Calculated properties

compound, symmetry, functional, result
tetragonal GeIn4SSb2, "I-42m, no. 121", PET-MAD-S 1.6+D3(BJ) (machine-learned potential), volume of the unit cell 491.8 Å³; number of formula units Z 2; volume per atom 30.73 Å³
triclinic In3LuO6, "P1, no. 1", r²SCAN, unit cell volume 532.8 Å³; number of formula units Z 4
BaVAg6, P21/m, r²SCAN, cell volume V (Z = 6) 1016 Å³; volume per atom 21.17 Å³
rhombohedral CuPSnTe, "R3m, no. 160", HSE, unit cell volume (hexagonal axes) 308.9 Å³; number of formula units Z 3; volume per atom 25.74 Å³